DFT results

Q: What does r2SCAN give for monoclinic LiP6Zr5 [C2/m, No. 12]?
A: The E_hull is 0.0 meV/atom, the cohesive energy E_c is 5.60 eV/atom, the total DOS at the Fermi energy is 0.33 per eV per atom, the bare linear specific-heat coefficient γ_b is 9.4 mJ/(mol K²) and the volumetric mass density is 4.86 g/cc.

Q: What does r2SCAN give for MgPd6Au2 [P42/mnm]?
A: The E_hull is 0.0 meV/atom, the cohesive energy E_c is 3.97 eV/atom, the total DOS at the Fermi energy is 0.74 per eV per atom, the bare linear specific-heat coefficient γ_b is 15.75 mJ/(mol K²), the volumetric mass density is 12.53 g/cc and the formation energy with SOC is -0.292 eV/atom.

Task: estimate the r2SCAN result for monoclinic AgAu4Ba7 [Cm, No. 8].
Answer: E_hull 33 meV/atom, cohesive energy E_c 3.13 eV/atom, total DOS at the Fermi energy 0.68 per eV per atom, bare linear specific-heat coefficient γ_b 19.2 mJ/(mol K²), volumetric mass density 6.23 g/cc and formation energy with SOC -0.554 eV/atom

Task: estimate the r2SCAN result for tetragonal Au3Ba2GaZn4 [P-4m2, No. 115].
Answer: E_hull 38 meV/atom, cohesive energy E_c 2.80 eV/atom, total DOS at the Fermi energy 0.47 per eV per atom, bare linear specific-heat coefficient γ_b 11.0 mJ/(mol K²), volumetric mass density 8.83 g/cc and formation energy with SOC -0.502 eV/atom

Q: What does r2SCAN give for Ca6Al2N [I4/mmm]?
A: The E_hull is 6 meV/atom, the cohesive energy E_c is 3.16 eV/atom, the total DOS at the Fermi energy is 0.69 per eV per atom, the bare linear specific-heat coefficient γ_b is 14.58 mJ/(mol K²) and the volumetric mass density is 2.08 g/cc.

Q: What does PBEsol+DMFT give for Ni3N [P6322] (-2% uniaxial strain along [11-20])?
A: The Sommerfeld coefficient γ is 8.076 mJ/(mol K²).

Q: What does r2SCAN give for orthorhombic ordered Ta0.5Nb0.5Pd [Pmmm, No. 47]?
A: The E_hull is 65 meV/atom, the cohesive energy E_c is 5.94 eV/atom, the total DOS at the Fermi energy is 0.77 per eV per atom, the bare linear specific-heat coefficient γ_b is 3.62 mJ/(mol K²), the volumetric mass density is 12.57 g/cc and the formation energy with SOC is -0.290 eV/atom.

Q: What does r2SCAN give for hexagonal Al2Cu3Y [P6/mmm, No. 191]?
A: The E_hull is 62 meV/atom, the cohesive energy E_c is 4.21 eV/atom, the total DOS at the Fermi energy is 0.43 per eV per atom, the bare linear specific-heat coefficient γ_b is 6.06 mJ/(mol K²) and the volumetric mass density is 5.87 g/cc.